DFT results

trigonal LuY2Ni3Sb3 [P3m1] by PET-OMat-S+D3(BJ) (machine-learned potential) => unit cell volume 182.2 Å³, number of formula units Z 1
tetragonal ZrCuSiAs [P4/nmm] by SOGGA => cell volume V (Z = 2) 124.5 Å³, volume per atom 15.56 Å³
AcP2O6Cl [C2/c] by DFT-r2SCAN => volume of the unit cell (Z = 4) 592.4 Å³
A15 Nb3Ga [Pm-3n] by SevenNet-l3i5 (machine-learned potential) => unit cell volume (8 atoms) 140.5 Å³
tetragonal Na2ZnO2 [I4/mmm] by DFT (LDA) => conventional cell volume 132.6 Å³, number of atoms in the cell 10, volume per atom 13.26 Å³
orthorhombic NiGeSe [Pca2_1] by DFT-r2SCAN => unit cell volume 195.0 Å³, number of formula units Z 4
CaCu2SiS4 [I-42m] by optPBE-vdW => cell volume (16 atoms) 324.1 Å³
cubic ordered Si0.125Ge0.875 [P-43m] by DFT-PBEsol => cell volume V 180.5 Å³, number of atoms in the cell 8
rock-salt RbI [Fm-3m] by PET-OMATPES (a learned potential that was trained on r2SCAN), at its own relaxed structure and not DFT's => cell volume V 406.5 Å³, number of atoms in the cell 8
tetragonal Ta5B2As [I4/mcm] by DFT-r2SCAN => cell volume (Z = 4) 449.9 Å³
Co2FeGa [Fm-3m] by HSEsol => unit-cell volume 180.8 Å³, number of formula units Z 4
In2BP3O12 [P63/m] by r2SCAN0 => unit cell volume (36 atoms) 449.6 Å³
trigonal WSSe [P-3m1] by PET-OMat-S+D3(BJ) (machine-learned potential) => conventional cell volume (Z = 2) 112.8 Å³
tetragonal Pb3Se2Te [I4/mmm] by DFT-PBEsol => volume of the unit cell (Z = 2) 362.0 Å³
trigonal Hf2SnVSe8 [P3m1] by rVV10 => unit cell volume (Z = 1) 299.3 Å³
monoclinic CaLa3Pt2Si2 [Cm] by DFT-r2SCAN => conventional cell volume 814.7 Å³, number of atoms in the cell 32
cubic Yb3SnO [Pm-3m] by LAK => cell volume (Z = 1) 107.5 Å³
orthorhombic BaTb2S4 [Pnma] by r2SCAN+rVV10 => conventional cell volume (28 atoms) 717.9 Å³, volume per atom 25.64 Å³
orthorhombic CuZn2Al [Pmmn] by DFT-PBEsol => unit-cell volume 109.4 Å³, number of formula units Z 2
orthorhombic Zr2CdIn [Cmmm] by DFT-r2SCAN => unit-cell volume (Z = 2) 173.1 Å³
rhombohedral Cu8Al7BO16 [R-3m] by B3LYP => conventional cell volume (hexagonal axes) 949.4 Å³, number of atoms in the cell 96
triclinic Li11Ti5O16 [P-1] by DFT-r2SCAN => volume of the unit cell 565.1 Å³, number of atoms in the cell 64, volume per atom 8.830 Å³
Cd2SSe [Pmn21] by DFT (LDA) => conventional cell volume 204.3 Å³, number of formula units Z 2
tetragonal KCuAl2Te4 [I-4] by r2SCAN+rVV10 => cell volume V (Z = 2) 501.3 Å³